Computed values

DFT-r2SCAN gives LaSc2RuO6 in R3 (remark: another spin order may be lower) a net moment of 1.0 μB/formula unit.
r2SCAN+U predicts that MgV5O10 in P1 has a net magnetic moment of 7.00 μB/formula unit.
DFT-r2SCAN predicts that Cu2BeZn in P4/mmm has a total spin moment of 0.00 μB per formula unit.
DFT-r2SCAN predicts that GaAsO4 in C2221 has a net magnetic moment of 0.00 μB/formula unit.
DFT-r2SCAN predicts that NiGa in P213 has a net moment per formula unit of 0.00 μB.
DFT-r2SCAN gives NiPt9Sn2 in P4/mmm a magnetic moment of 2.32 μB/formula unit.
DFT-PBEsol gives TaV2C in P4/nmm a net magnetic moment of 0.00 μB per formula unit.
vdW-DF-cx gives FePd2Au in P4/mmm a magnetic moment of 3.58 μB per formula unit.
r2SCAN+rVV10 gives Ni12AlAgCu2 in P-1 (remark: another spin order may be lower) a magnetic moment of 6.74 μB/formula unit.
DFT-r2SCAN predicts that ThTaN3 in Imma has a total spin moment of 0.00 μB/formula unit.
r2SCANh predicts that Be2SnGeP4 in I-4 has a net moment per formula unit of 0.00 μB.
DFT-HSE06 predicts that baddeleyite-type TaON has a magnetic moment of 0.00 μB/formula unit.
vdW-DF2 gives Fe3CoPdMn in P3m1 (remark: another spin order may be lower) a magnetic moment of 13.54 μB/formula unit.
DFT-r2SCAN predicts that LiBa4AgRe2N8 in Pm has a total magnetic moment of 0.00 μB per formula unit.
DFT (LDA) predicts that CrCu7 in Fm-3m has a total magnetic moment per formula unit of 3.94 μB.
DFT-r2SCAN predicts that MnAuAl2 in P4/mmm has a total magnetic moment per formula unit of 0.00 μB.